{"formula": "rhombohedral bismuth triiodide (BiI3)", "xc": "r²SCAN+rVV10", "CV at 50 K [J/(mol K)]": 69.2, "CV at 100 K [J/(mol K)]": 89.6, "CV at 200 K [J/(mol K)]": 97.2, "CV at 298 K [J/(mol K)]": 98.4, "CV at 600 K [J/(mol K)]": 99.6, "CV at 1000 K [J/(mol K)]": 99.6, "observed": "heat capacity = 105.6 J/(mol K) (298 K)"}
{"formula": "AlBaGaTe4", "sg": "P4/nbm", "xc": "r²SCAN+rVV10", "CV at 50 K [J/(mol K)]": 84.7, "CV at 100 K [J/(mol K)]": 130.2, "CV at 200 K [J/(mol K)]": 158.9, "CV at 298 K [J/(mol K)]": 166.6, "CV at 600 K [J/(mol K)]": 172.9, "CV at 1000 K [J/(mol K)]": 173.6}
{"formula": "Li3GaN2", "sg": "Ia-3", "xc": "DFT (r2SCAN)", "CV at 50 K [J/(mol K)]": 5.4, "CV at 100 K [J/(mol K)]": 26.4, "CV at 200 K [J/(mol K)]": 75.6, "CV at 298 K [J/(mol K)]": 105.6, "CV at 600 K [J/(mol K)]": 136.2, "CV at 1000 K [J/(mol K)]": 144.6}
{"formula": "half-Heusler NiSbSc", "sg": "F-43m", "xc": "DFT (r2SCAN)", "CV at 50 K [J/(mol K)]": 15.0, "CV at 100 K [J/(mol K)]": 43.2, "CV at 200 K [J/(mol K)]": 64.2, "CV at 298 K [J/(mol K)]": 69.6, "CV at 600 K [J/(mol K)]": 73.5, "CV at 1000 K [J/(mol K)]": 74.4}
{"formula": "Cr6Ge6Sc", "sg": "Amm2", "xc": "DFT (r2SCAN)", "CV at 50 K [J/(mol K)]": 68, "CV at 100 K [J/(mol K)]": 185, "CV at 200 K [J/(mol K)]": 276, "CV at 298 K [J/(mol K)]": 300, "CV at 600 K [J/(mol K)]": 318, "CV at 1000 K [J/(mol K)]": 322}
{"formula": "Li2SnS3", "sg": "C2/c", "xc": "DFT (r2SCAN)", "CV at 50 K [J/(mol K)]": 27.6, "CV at 100 K [J/(mol K)]": 77.4, "CV at 200 K [J/(mol K)]": 123.0, "CV at 298 K [J/(mol K)]": 136.2, "CV at 600 K [J/(mol K)]": 146.4, "CV at 1000 K [J/(mol K)]": 148.2}
{"formula": "Lu2MgS4", "sg": "Fd-3m", "xc": "DFT (r2SCAN)", "CV at 50 K [J/(mol K)]": 39.9, "CV at 100 K [J/(mol K)]": 93.1, "CV at 200 K [J/(mol K)]": 143.5, "CV at 298 K [J/(mol K)]": 159.6, "CV at 600 K [J/(mol K)]": 170.8, "CV at 1000 K [J/(mol K)]": 172.9}
{"formula": "Y5AgSe8", "sg": "F-43m", "xc": "r²SCAN+rVV10", "CV at 50 K [J/(mol K)]": 137, "CV at 100 K [J/(mol K)]": 253, "CV at 200 K [J/(mol K)]": 319, "CV at 298 K [J/(mol K)]": 335, "CV at 600 K [J/(mol K)]": 346, "CV at 1000 K [J/(mol K)]": 349}
{"formula": "Mn2Fe21B6", "sg": "Fm-3m", "xc": "DFT (r2SCAN)", "CV at 50 K [J/(mol K)]": 87, "CV at 100 K [J/(mol K)]": 296, "CV at 200 K [J/(mol K)]": 519, "CV at 298 K [J/(mol K)]": 609, "CV at 600 K [J/(mol K)]": 690, "CV at 1000 K [J/(mol K)]": 710}
{"formula": "LiOsF6", "sg": "R-3", "xc": "DFT (r2SCAN)", "CV at 50 K [J/(mol K)]": 34.4, "CV at 100 K [J/(mol K)]": 79.2, "CV at 200 K [J/(mol K)]": 133.6, "CV at 298 K [J/(mol K)]": 160.0, "CV at 600 K [J/(mol K)]": 187.2, "CV at 1000 K [J/(mol K)]": 195.2}
{"formula": "Mg3In2F8", "sg": "C2/m", "xc": "r²SCAN+rVV10", "CV at 50 K [J/(mol K)]": 62, "CV at 100 K [J/(mol K)]": 133, "CV at 200 K [J/(mol K)]": 231, "CV at 298 K [J/(mol K)]": 274, "CV at 600 K [J/(mol K)]": 311, "CV at 1000 K [J/(mol K)]": 318}
{"formula": "rhodium diarsenide (RhAs2)", "sg": "P21/c", "xc": "DFT (r2SCAN)", "CV at 50 K [J/(mol K)]": 12.3, "CV at 100 K [J/(mol K)]": 39.3, "CV at 200 K [J/(mol K)]": 62.4, "CV at 298 K [J/(mol K)]": 68.7, "CV at 600 K [J/(mol K)]": 73.2, "CV at 1000 K [J/(mol K)]": 74.4}
{"formula": "CdK2O7P2", "sg": "C2/c", "xc": "DFT (r2SCAN)", "CV at 50 K [J/(mol K)]": 53, "CV at 100 K [J/(mol K)]": 114, "CV at 200 K [J/(mol K)]": 176, "CV at 298 K [J/(mol K)]": 212, "CV at 600 K [J/(mol K)]": 264, "CV at 1000 K [J/(mol K)]": 284}
{"formula": "Y3AlTiS7", "sg": "P63", "xc": "DFT (r2SCAN)", "CV at 50 K [J/(mol K)]": 58, "CV at 100 K [J/(mol K)]": 150, "CV at 200 K [J/(mol K)]": 239, "CV at 298 K [J/(mol K)]": 269, "CV at 600 K [J/(mol K)]": 292, "CV at 1000 K [J/(mol K)]": 296}
{"formula": "BaNb2O11P2", "sg": "R-3c", "xc": "DFT (r2SCAN)", "CV at 50 K [J/(mol K)]": 53, "CV at 100 K [J/(mol K)]": 125, "CV at 200 K [J/(mol K)]": 219, "CV at 298 K [J/(mol K)]": 275, "CV at 600 K [J/(mol K)]": 352, "CV at 1000 K [J/(mol K)]": 379}
{"formula": "Cr2O4Ti", "sg": "I41/amd", "xc": "r²SCAN+U", "CV at 50 K [J/(mol K)]": 21.7, "CV at 100 K [J/(mol K)]": 56.7, "CV at 200 K [J/(mol K)]": 106.4, "CV at 298 K [J/(mol K)]": 133.0, "CV at 600 K [J/(mol K)]": 161.7, "CV at 1000 K [J/(mol K)]": 169.4}
{"formula": "O2RbYb", "sg": "R-3m", "xc": "DFT (r2SCAN)", "CV at 50 K [J/(mol K)]": 24.0, "CV at 100 K [J/(mol K)]": 48.4, "CV at 200 K [J/(mol K)]": 76.0, "CV at 298 K [J/(mol K)]": 87.2, "CV at 600 K [J/(mol K)]": 96.4, "CV at 1000 K [J/(mol K)]": 98.4}
{"formula": "indium tellurate (In2TeO6)", "sg": "Pnnm", "xc": "DFT (r2SCAN)", "CV at 50 K [J/(mol K)]": 25.2, "CV at 100 K [J/(mol K)]": 67.5, "CV at 200 K [J/(mol K)]": 130.5, "CV at 298 K [J/(mol K)]": 167.4, "CV at 600 K [J/(mol K)]": 206.1, "CV at 1000 K [J/(mol K)]": 217.8}
{"formula": "samarium(III) bromide (SmBr3)", "sg": "Cmcm", "xc": "r²SCAN+rVV10", "CV at 50 K [J/(mol K)]": 46.4, "CV at 100 K [J/(mol K)]": 78.8, "CV at 200 K [J/(mol K)]": 93.6, "CV at 298 K [J/(mol K)]": 96.8, "CV at 600 K [J/(mol K)]": 99.2, "CV at 1000 K [J/(mol K)]": 99.6}
{"formula": "FNbO3Zn", "sg": "C2/m", "xc": "DFT (r2SCAN)", "CV at 50 K [J/(mol K)]": 18.0, "CV at 100 K [J/(mol K)]": 53.4, "CV at 200 K [J/(mol K)]": 96.6, "CV at 298 K [J/(mol K)]": 117.0, "CV at 600 K [J/(mol K)]": 138.6, "CV at 1000 K [J/(mol K)]": 145.2}
{"formula": "Ti2Sn3O10", "sg": "Cmm2", "xc": "DFT (r2SCAN)", "CV at 50 K [J/(mol K)]": 30, "CV at 100 K [J/(mol K)]": 99, "CV at 200 K [J/(mol K)]": 213, "CV at 298 K [J/(mol K)]": 278, "CV at 600 K [J/(mol K)]": 344, "CV at 1000 K [J/(mol K)]": 363}
{"formula": "BaRuIrO6", "sg": "P312", "xc": "DFT (r2SCAN)", "CV at 50 K [J/(mol K)]": 36.9, "CV at 100 K [J/(mol K)]": 74.7, "CV at 200 K [J/(mol K)]": 135.9, "CV at 298 K [J/(mol K)]": 171.9, "CV at 600 K [J/(mol K)]": 207.9, "CV at 1000 K [J/(mol K)]": 218.7}
{"formula": "potassium pyrosulfate (K2S2O7)", "sg": "C2/c", "xc": "DFT (r2SCAN)", "CV at 50 K [J/(mol K)]": 57, "CV at 100 K [J/(mol K)]": 104, "CV at 200 K [J/(mol K)]": 154, "CV at 298 K [J/(mol K)]": 187, "CV at 600 K [J/(mol K)]": 236, "CV at 1000 K [J/(mol K)]": 258}
{"formula": "Ga3SiCN3", "sg": "Pm", "xc": "DFT (r2SCAN)", "CV at 50 K [J/(mol K)]": 11.2, "CV at 100 K [J/(mol K)]": 42.4, "CV at 200 K [J/(mol K)]": 94.4, "CV at 298 K [J/(mol K)]": 130.4, "CV at 600 K [J/(mol K)]": 176.0, "CV at 1000 K [J/(mol K)]": 190.4}
{"formula": "B2CoO6Si", "sg": "R-3", "xc": "r²SCAN+U", "CV at 50 K [J/(mol K)]": 7, "CV at 100 K [J/(mol K)]": 34, "CV at 200 K [J/(mol K)]": 96, "CV at 298 K [J/(mol K)]": 140, "CV at 600 K [J/(mol K)]": 205, "CV at 1000 K [J/(mol K)]": 231}
{"formula": "Pt2CuIn", "sg": "P4/mmm", "xc": "DFT (r2SCAN)", "CV at 50 K [J/(mol K)]": 42.0, "CV at 100 K [J/(mol K)]": 76.0, "CV at 200 K [J/(mol K)]": 92.8, "CV at 298 K [J/(mol K)]": 96.4, "CV at 600 K [J/(mol K)]": 98.8, "CV at 1000 K [J/(mol K)]": 99.6}
{"formula": "thulium aluminum borate (TmAl3(BO3)4)", "sg": "R32", "xc": "DFT (r2SCAN)", "CV at 50 K [J/(mol K)]": 22, "CV at 100 K [J/(mol K)]": 80, "CV at 200 K [J/(mol K)]": 204, "CV at 298 K [J/(mol K)]": 290, "CV at 600 K [J/(mol K)]": 412, "CV at 1000 K [J/(mol K)]": 462}
{"formula": "Ag2BeSnSe4", "sg": "I-42m", "xc": "r²SCAN+rVV10", "CV at 50 K [J/(mol K)]": 80.0, "CV at 100 K [J/(mol K)]": 132.8, "CV at 200 K [J/(mol K)]": 172.8, "CV at 298 K [J/(mol K)]": 185.6, "CV at 600 K [J/(mol K)]": 196.0, "CV at 1000 K [J/(mol K)]": 198.4}
{"formula": "Ba3F10Hf", "sg": "Cmcm", "xc": "DFT (r2SCAN)", "CV at 50 K [J/(mol K)]": 81, "CV at 100 K [J/(mol K)]": 172, "CV at 200 K [J/(mol K)]": 273, "CV at 298 K [J/(mol K)]": 309, "CV at 600 K [J/(mol K)]": 339, "CV at 1000 K [J/(mol K)]": 346}
{"formula": "CeRb2S6Sc2", "sg": "C2/m", "xc": "r²SCAN+rVV10", "CV at 50 K [J/(mol K)]": 73, "CV at 100 K [J/(mol K)]": 160, "CV at 200 K [J/(mol K)]": 233, "CV at 298 K [J/(mol K)]": 254, "CV at 600 K [J/(mol K)]": 270, "CV at 1000 K [J/(mol K)]": 273}
{"formula": "AlMoO3", "sg": "P21/m", "xc": "r²SCAN+U", "CV at 50 K [J/(mol K)]": 7.5, "CV at 100 K [J/(mol K)]": 26.5, "CV at 200 K [J/(mol K)]": 64.0, "CV at 298 K [J/(mol K)]": 87.5, "CV at 600 K [J/(mol K)]": 112.5, "CV at 1000 K [J/(mol K)]": 120.0}
{"formula": "CuF2O2Sr2", "sg": "I4/mmm", "xc": "DFT (r2SCAN)", "CV at 50 K [J/(mol K)]": 24.5, "CV at 100 K [J/(mol K)]": 76.3, "CV at 200 K [J/(mol K)]": 133.7, "CV at 298 K [J/(mol K)]": 153.3, "CV at 600 K [J/(mol K)]": 168.7, "CV at 1000 K [J/(mol K)]": 172.2}